Computed values

When MgFe5As6 in P21/m is calculated with r²SCAN, the bulk modulus B is 68 GPa. We ran SevenNet-l3i5 (machine-learned potential) on BaGaPd in P-6m2, #187 and found that its average volume per atom is 28.3 Å^3/atom. We ran r²SCAN on CSiTi<sub>3</sub> in Cmcm, #63 and found that its per-atom electron population of the occupied Ti(3d) states is 2.9, its band center ε_3d − E<sub>F</sub> of occupied Ti states is -2.01 eV, its per-atom electron population of the occupied Si(3p) states is 3.2, its band center ε_3p − E<sub>F</sub> of occupied Si states is -2.99 eV, its per-atom electron population of the occupied C(2p) states is 3.4 and its band center ε_2p − E<sub>F</sub> of occupied C states is -3.43 eV. When Ba<sub>12</sub>FeS<sub>20</sub>Si<sub>3</sub> in Pm, #6 is calculated with r²SCAN+rVV10, the bandgap pressure coefficient α<sub>P</sub> is -8.9 meV/GPa, the calculated ∂E<sub>g</sub>/∂(ln V) is 0.40 eV, the calculated volume deformation potential of the minimum direct band gap is 0.37 eV, the d ln M/d ln V is 0.26 and the bulk modulus B is 45.5 GPa. When ZrTiZnIn in P4mm is calculated with r²SCAN, the unscreened plasma frequency is 3.64 eV, the rms band velocity at the Fermi level is 4.14 ×10⁵ m/s, the ρ<sub>0λ</sub> product is 16.8 ×10⁻¹⁶ Ω m², the ω<sub>p</sub>,min is 2.46 eV, the Drude plasma energy (maximum over directions) is 4.10 eV and the product of resistivity and electron mean free path along the most favourable axis is 13.6 ×10⁻¹⁶ Ω m². We ran r²SCAN on N<sub>4</sub>Np<sub>2</sub>Sr in I4<sub>1</sub>/amd, #141 and found that its hull distance is 0.0 meV atom⁻¹, its cohesive energy E<sub>c</sub> is 5.65 eV per atom, its ρ is 8.29 g/cm³ and its formation energy with SOC is -1.436 eV per atom. We ran r²SCAN on ilmenite-type magnesium metagermanate in R-3, #148 and found that its ρ is 4.96 g/cm³, its decomposition energy (negative if stable) is 9 meV atom⁻¹ and its cohesive energy E<sub>c</sub> is 5.16 eV per atom. In experiments on it, the density is 4.97 g/cm³ (ilmenite). When PbZrO3 in P4mm is calculated with r²SCAN, the hole effective mass in the ab plane is 0.53 mₑ and the c-axis hole effective mass is 1.3 mₑ.